DFT (r2SCAN) run on Cs2FeF6 (I4/mmm) finished: mass per unit volume = 4.03 g/cm³, decomposition energy ΔEd (compound minus competing phases) = -35 meV per atom, E_coh = 3.98 eV/atom
DFT (r2SCAN) run on orthorhombic rubidium zirconium oxide (Rb2ZrO3) (Cmc21, orthorhombic), gap: G0W0, wavelength: 589, thickness: 500 finished: calculated Kane energy at the minimum direct band gap = 0.02 eV
DFT-PBEsol run on silver subfluoride (Ag2F) (P-3m1) finished: resistivity anisotropy ρ_max/ρ_min = 5.42, phonon-limited electrical resistivity at room temperature in the lowest-resistivity direction = 10.15 micro-ohm cm, resistivity of a square wire of width 8 nm at room temperature = 26.4 micro-ohm cm, electron momentum relaxation time at room temperature (Drude model) = 15.8 fs, Drude plasma frequency ωp from PBEsol = 4.71 eV, ρph(77 K) from Ziman's resistivity formula = 2.39 micro-ohm cm
r2SCAN+rVV10 run on V3RhH (Ama2) finished: mass per unit volume = 7.67 g/cm³, decomposition energy ΔEd (compound minus competing phases) = 49 meV per atom, E_coh = 4.87 eV/atom, density of states at the Fermi level = 0.79 per eV per atom
AMSET in r2SCAN with spin-orbit coupling run on cinnabar HgTe (P3121, trigonal), temperature: 300, carriers: electrons, doping: 19 finished: AMSET-calculated electron mobility μe at room temperature = 86 cm2/V·s, S (AMSET, ne = 10¹⁹ cm⁻³, T = 300 K) = -252 uV/K [expt.: HgTe (F-43m): electron mobility = 25000 cm²/(V s) (298 K, intrinsic)]
r2SCAN+rVV10 run on rhombohedral AlLiK2F6 (R-3m, rhombohedral) finished: magnetic moment = 0.0 μ_B/atom
r2SCAN, from the optical spectrum run on Ca3Ni4As4 (P-6m2) finished: ħω_p (Drude) = 3.67 eV
r2SCAN+D4 run on trigonal GeBrCl (P3m1, trigonal) finished: magnetic moment = 0.0 μ_B/atom
HSE06+D3 run on Tl2S (P-3m1) finished: calculated bandgap energy = 0.0 eV [expt.: Tl2S (R-3): band gap = 1.2 eV]
DFT-PBEsol run on orthorhombic Hf-Re-Tc compound HfReTc (Imma, orthorhombic) finished: logarithmically averaged phonon energy ħω_log = 14.0 meV, clean-limit London penetration depth = 55 nm, intrinsic coherence length ξ0 = 15 nm, Fermi-surface variation of the superconducting energy gap Δ = 33 %, twice the first moment of the Eliashberg function α²F(ω) = 332 meV², pair-breaking current density in the absence of defects = 216 MA/cm²
DFT-PBE run on tetragonal platinum zinc oxide (PtZnO2) (P4/nmm, tetragonal), 2D sheet, 2 layers finished: conduction band minimum below the vacuum level = 5.1 eV
rSCAN run on antifluorite K2Te finished: E_f = -1.2 eV/atom
r2SCAN+rVV10 run on monoclinic H3O7UV (P21/c, monoclinic) finished: mean atomic volume = 11 A^3/atom
r2SCAN+rVV10 run on orthorhombic titanium selenide (TiSe3) (Cmcm, orthorhombic) finished: mass per unit volume = 5.16 g/cm³, decomposition energy ΔEd (compound minus competing phases) = 28 meV per atom, E_coh = 4.21 eV/atom
r2SCAN+U run on rhombohedral cesium vanadium fluoride (CsVF6) (R-3, rhombohedral) finished: magnetic moment = 0.0 μ_B/atom
DFT-PBE run on orthorhombic Mn-Pt-Pd-Ni compound MnPtPd2Ni4 (Pmmm, orthorhombic) finished: magnetic moment = 0.9 μ_B/atom
DFT (r2SCAN) run on orthorhombic Sm4O4Se3 (Amm2, orthorhombic) (remark: 4f moments left out) finished: magnetic moment = 0.0 μ_B/atom
DFT (r2SCAN) run on hexagonal thallium barium nitride (TlBa3N3) (P63/m, hexagonal) finished: mass per unit volume = 6.41 g/cm³, decomposition energy ΔEd (compound minus competing phases) = 292 meV per atom, E_coh = 3.55 eV/atom
DFT (r2SCAN) run on cubic Sc-Mn-Co-Ru compound ScMnCoRu (F-43m, cubic) finished: mean atomic volume = 14 A^3/atom
DFT (LDA) run on rhombohedral TeS3 (R-3c, rhombohedral) finished: calculated bandgap energy = 0.0 eV
RPBE run on cubic hafnium platinum silicide (HfPtSi) (F-43m, cubic) finished: polycrystalline shear modulus in the Voigt-Reuss-Hill approximation = 62.82 GPa, E_Hill = 165.9 GPa, second-order elastic constant C11 = 214.8 GPa, second-order elastic constant C12 = 123.5 GPa, second-order elastic constant C44 = 77.82 GPa
DD-r2SCANH with spin-orbit coupling run on KGaO2 (Ima2) finished: excess of the smallest direct bandgap over the fundamental bandgap at the DD-r2SCANH level = 0.00 eV
r2SCAN+rVV10 run on tetragonal cesium potassium manganese fluoride (Cs2KMnF6) (I4/mmm, tetragonal) (remark: the magnetic order is undecided) finished: largest local moment = 3.25 Bohr magnetons, μ0M = 0.26 T, energy of the lowest non-ferromagnetic order relative to the ferromagnetic state = 0.0 meV per magnetic atom
DFT-PBEsol run on tetragonal sodium zinc arsenide (NaZnAs) (P4/nmm, tetragonal), on the lattice of NaZnSb finished: ⟨dNN⟩ = 2.857 Å, ⟨dNN⟩ (As site, 4-fold coordination) = 2.647 Å